B2 La1 (#191)
functional: r²SCAN
cell volume V (3 atoms): 41.43 Å³

Pb4 Pd3 Pt1 (#6)
functional: HSE
unit cell volume: 169.3 Å³
number of atoms in the cell: 8